DFT results

Crystal, Space group, Theory, Calculated band-gap energy [eV]
Cr2Ti2V2O9, P-3c1, DFT-HSE06, 1.45